DFT results

r2SCAN run on Os3Nb (No. 221) finished: cell volume = 59.60 Å³, number of atoms in the cell = 4
LDA run on Ga2Se2Te (No. 166) finished: unit-cell volume (hexagonal axes, Z = 3) = 338.5 Å³
r2SCAN run on AgB (No. 166) finished: volume of the conventional unit cell (hexagonal axes, 12 atoms) = 148.1 Å³, volume per atom = 12.34 Å³
r2SCAN run on WO3 (Pm-3m) finished: unit cell volume (Z = 1) = 54.72 Å³, volume per atom = 13.68 Å³
r2SCAN+rVV10 run on KZnAs (P63/mmc) finished: unit cell volume (Z = 2) = 154.1 Å³
r2SCAN run on Cs3Tl3Cr2Te6 (P-62m) finished: unit cell volume = 633.5 Å³, number of formula units Z = 1
PBEsol run on Ga2OsTi (No. 216) finished: cell volume V = 230.2 Å³, number of atoms in the cell = 16
PBE+U run on ZnMn3ScO8 (No. 186) finished: unit cell volume (26 atoms) = 289.4 Å³
rVV10 run on MoW4S6Te4 (No. 8) finished: cell volume V = 661.2 Å³, number of formula units Z = 2
PBEsol run on Sr3As2 (Fdd2) finished: unit-cell volume = 1427 Å³, number of atoms in the cell = 40, volume per atom = 35.69 Å³
PET-OMat-S (machine-learned potential) run on Al4Cu2Ni3Pt (No. 156) finished: unit cell volume (10 atoms) = 140.1 Å³, volume per atom = 14.01 Å³
r2SCAN run on RaSr2Ca (P4/mmm) finished: conventional cell volume = 228.5 Å³, number of atoms in the cell = 4
r2SCAN run on AlNi6Fe (No. 225) finished: cell volume (Z = 4) = 349.8 Å³
PET-MAD-S 1.6 (machine-learned potential) run on Ca2CdZnSe4 (R3m) finished: unit cell volume (hexagonal axes) = 730.6 Å³, number of formula units Z = 3
LDA run on In2B4N3P3 (No. 21) finished: unit-cell volume = 274.4 Å³, number of atoms in the cell = 24, volume per atom = 11.43 Å³
r2SCAN run on AlCu4Pr (No. 65) finished: conventional cell volume (12 atoms) = 190.4 Å³
optB88-vdW run on Ge2Si3 (No. 166) finished: conventional cell volume (hexagonal axes, 30 atoms) = 655.1 Å³
PBEsol run on LaTiTaNbO8 (P2) finished: volume of the conventional unit cell = 148.9 Å³, number of atoms in the cell = 12, volume per atom = 12.41 Å³
PBE+D3 run on B2 FeTi finished: cell volume V (2 atoms) = 24.88 Å³
r2SCAN run on Pd6Sr5P6 (No. 51) finished: conventional cell volume (Z = 2) = 699.7 Å³
PBE run on cubic CaF2 finished: conventional cell volume (12 atoms) = 166.8 Å³
r2SCAN run on WC-type HfS (P-6m2) finished: unit cell volume (Z = 1) = 34.24 Å³, volume per atom = 17.12 Å³
optPBE-vdW run on SnCaBa2Se3S (No. 6) finished: unit-cell volume = 251.2 Å³, number of atoms in the cell = 8
PBEsol run on Ta2S5 (C2/c) finished: volume of the unit cell (Z = 4) = 572.5 Å³
r2SCAN run on ZnNiAs (No. 129) finished: unit cell volume = 85.92 Å³, number of formula units Z = 2
PBEsol run on TiW3CN3 (P-6m2) finished: cell volume = 79.28 Å³, number of atoms in the cell = 8
r2SCAN run on calcite-type GaBO3 finished: volume of the unit cell (hexagonal axes, 30 atoms) = 258.0 Å³
r2SCAN run on SnPdScMg (No. 216) finished: conventional cell volume = 309.4 Å³, number of formula units Z = 4
PET-OMat-S (machine-learned potential) run on Cu4Ag3 (No. 139) finished: cell volume = 201.4 Å³, number of atoms in the cell = 14
SevenNet-l3i5 (machine-learned potential) run on CrN (No. 139) finished: cell volume = 35.92 Å³, number of formula units Z = 2
PBEsol run on Rh2O3(II)-type Al2O3 finished: unit-cell volume (Z = 4) = 167.4 Å³
CHGNet 0.3.0+D3(BJ) (machine-learned potential) run on cinnabar-type HgTe (remark: doubtful: it relaxed to a cell whose proportions differ from the given one's by over 8%) finished: unit cell volume = 185.2 Å³, number of formula units Z = 3, volume per atom = 30.87 Å³